Simulation summary

1. monoclinic ZrO2 (space group P21/c), Cl on O's site next to Mg on Zr's site: DFT-r2SCAN binding energy E_b ((Cl_O–Mg_Zr)[-1] formed from Cl_O[+1] + Mg_Zr[-2], positive = bound) 1.59 eV, binding energy E_b ((Cl_O–Mg_Zr)[-2] formed from Cl_O[0] + Mg_Zr[-2], positive = bound) 1.29 eV
2. LiRuF₄ (space group #14): DFT-HSE06 highest Ru on-site moment magnitude within atom-centered spheres 0.64 Bohr magnetons
3. Y₃Mg₃PtCuAg (space group #174): DFT-r2SCAN ω_p 3.91 eV, root mean square (RMS) electron velocity on the Fermi surface 4.02 ×10⁵ m/s, λ × ρ_0 14.2 ×10⁻¹⁶ Ω m², minimum unscreened plasma frequency 3.39 eV, maximum plasma frequency 4.77 eV, ρλ along the most favorable axis 9.19 ×10⁻¹⁶ Ω m²
4. DyMn2 (space group Fd-3m): DFT-r2SCAN DOS at the Fermi level 0.68 per eV per atom
5. Y3Fe13B2 (space group P6/mmm): DFT-r2SCAN closest Fe–B contact distance 2.10 Å, shortest Fe–Fe distance 2.48 Å, closest Y–B contact distance 2.93 Å, closest Y–Fe contact distance 2.93 Å
6. AgCu₂ (space group #151): MACE-MPA-0 (machine-learned potential) elastic modulus C44 31.98 GPa, Poisson's ratio (Hill) 0.367, longitudinal sound speed in the polycrystalline material 4.118 km/s, v_t (polycrystal) 1.889 km/s, Debye temperature (elastic) 262.1 K
7. Mg₃Mo₂O₈(SeO₃) (space group #2): r2SCAN shifted to the HSE06 gap lowest photon energy with direct absorption coefficient α_dir ≥ 1 μm⁻¹ 4.19 eV, theoretical optical absorption onset relative to E_g 0.15 eV, lowest photon energy with direct absorption coefficient α_dir ≥ 10 μm⁻¹ 4.94 eV, α at 589 nm (direct transitions only) 0.00 per μm, photovoltaic efficiency limit of a 0.5 μm film from direct optical transitions 0.0 %
8. Ba₂Sc₂P₂O (space group #139): r2SCAN+rVV10 vertical distance between the top and bottom atoms of a layer 6.22 Å, lattice strain on going from bulk to free-standing monolayer 0.0 %, interlayer distance in the bulk crystal 10.49 Å, minimum interatomic separation between neighbouring layers 5.07 Å
9. V₂MoPt (space group #123): DFT-r2SCAN DOS at E_F with SOC 0.91 per eV per atom
10. Ba₂Ir₄GaGe₄ (space group #63): DFT-r2SCAN barium 5d density of states at the Fermi energy per eV per barium atom 0.30, iridium 5d density of states at the Fermi energy per eV per iridium atom 0.27, gallium 4s density of states at the Fermi energy per eV per gallium atom 0.057, gallium 4p density of states at the Fermi energy per eV per gallium atom 0.30, germanium 4s density of states at the Fermi energy per eV per germanium atom 0.028, germanium 4p density of states at the Fermi energy per eV per germanium atom 0.26
11. C₂₆H₈F₂N₄S₄ (space group #2): r2SCAN + SOC spin-orbit-induced spin splitting in the valence band 0.00 meV, linear spin-splitting coefficient for holes 0.00 eV Å, SOC-induced conduction-band spin splitting 0.00 meV, coefficient α of the linear-in-k spin splitting in the conduction band 0.00 eV Å
12. GePb₃SiC₄Sn (space group #1): AM05+SOC (remark: doubtful: it includes the strain energy of another functional's geometry) alloy formation enthalpy from the I4̄ parent compounds GeSi₄C₄Sn and GePb₄C₄Sn 12.26 meV atom⁻¹
13. KMn₂PdBr₈ (space group #2): DFT-HSE06 theoretical min. direct gap 1.36 eV
14. AcMg2H7 (space group P41212): DFT-r2SCAN EFG tensor eigenvalue V_zz for Ac 9.21 ×10²¹ V/m², Ac-site field-gradient asymmetry parameter 0.63, EFG tensor eigenvalue V_zz for Mg -0.75 ×10²¹ V/m², Mg-site field-gradient asymmetry parameter 0.69, Mg quadrupolar coupling magnitude 3.60 MHz, max. NQR freq. (Mg) 1.00 MHz
15. LiAg₃Np₂S₆ (space group #12): DFT-r2SCAN energy above the ground-state hull 42 meV atom⁻¹, atomisation energy per atom 4.19 eV/atom, density 6.60 g cm⁻³, spin-orbit-corrected formation energy per atom -1.100 eV/atom
16. ZrMnP (space group #62): DFT-r2SCAN density of states N(E) averaged over approximately E_F ± 0.4 eV 0.411 states/eV per atom, spin polarisation of the electronic states near the Fermi level -7.69 %, highest spin magnetic moment among all atomic sites 2.634 Bohr magnetons
17. BaCdZn2 (space group R3m): DFT-r2SCAN formation energy -0.21 eV/atom
18. Ag3AsS3 (space group R3c): HSE06 + SOC Seebeck coefficient along a at zero doping and T = 900 K 113 μV/K, intrinsic Seebeck coefficient along the c axis at 900 K -378 μV/K
19. Cd₂ZnO₃ (space group #44), n-type conduction: HSE06 + SOC thermopower S with 1e+18 carriers/cm³ at 600 K -367 μV/K, thermopower S with 1e+19 carriers/cm³ at 600 K -182 μV/K, thermopower S with 1e+20 carriers/cm³ at 600 K -59 μV/K
20. LaVN₃ (space group #1): DFT-r2SCAN electron effective mass at 12° from the a axis 1.3 m₀, electron effective mass at 20° from the normal to the ab plane 1.6 m₀, electron effective mass at 19° from [11̄1] 7.0 m₀
21. OsTeS (space group #198): r2SCAN+rVV10 density 10.54 g cm⁻³, formation energy with respect to competing phases 84 meV atom⁻¹, atomisation energy per atom 4.93 eV/atom
22. Gd2Co7-type Y₂Ni₇: DFT-r2SCAN elastic tensor component C11 235 GPa, elastic tensor component C12 118 GPa, elastic tensor component C13 95.6 GPa, elastic tensor component C33 264 GPa, elastic tensor component C44 63.1 GPa, elastic tensor component C14 8.1 GPa
23. O-ended PtCoO₂ (011̄1) (delafossite structure) with a Pd (001) overlayer: r2SCAN+rVV10 ideal work of separation 2.22 J m⁻², work of adhesion (capped at twice the metal surface energy) 2.22 J m⁻², contact angle (CA) 87 degrees, interfacial separation 1.41 Å
24. omega-Zr (space group P6/mmm), at 600 K: DFT-r2SCAN median group velocity v_g of the heat carriers in the direction of maximum thermal conductivity 2.3 km/s, median lifetime of heat-carrying phonons along the direction of highest thermal conductivity 5.3 ps
25. Au₅Ag (space group #189), under +2.25% shear between [0001] and [112̄0]: DFT-r2SCAN minimum optical phonon frequency ω_min at the Γ point (imaginary modes negative) 41.23 cm⁻¹
26. SrSn₂Te₃ (space group #164): DFT (LDA) hole effective mass (harmonic mean over directions) 0.132 m₀, Hill shear modulus 27.10 GPa, E_VRH 68.14 GPa, elastic modulus C11 80.02 GPa, elastic modulus C12 20.96 GPa
27. InSiSe₃ (space group #12): r2SCAN+rVV10 K/G 2.52, speed of longitudinal sound waves 2.83 km/s, speed of sound (transverse waves) 1.44 km/s, v_m 1.62 km/s, Debye temperature T_D 164 K, minimum phonon thermal conductivity 0.37 W/m-K
28. Ru₂PtAgAl₆ (space group #38): AM05 (remark: doubtful: it includes the strain energy of another functional's geometry) formation energy -0.57 eV/atom
29. FeCo7 (space group Pmmm): DFT-r2SCAN elastic tensor component C44 150 GPa, elastic tensor component C55 33.5 GPa, elastic tensor component C66 152 GPa
30. PbAs₂O₆ (space group #193), temperature: 300: DFT-r2SCAN lattice thermal conductivity κ_L in the c direction at 300 K from the phonon BTE with the r2SCAN functional 4.16 W/m-K
31. RuGa₃ (space group #136), (100) slab, terminated by 2 Ga, with RuGa₂ beneath, from the bulk band edges: DFT-r2SCAN surface electron affinity 3.90 eV
32. Ba₃SrTi₄O₁₂ (space group #107), (110) slab, terminated by a half-occupied layer of O, with Ba₂Ti₂O₂ beneath, from the bulk band edges: DFT-HSE06 surface electron affinity 3.40 eV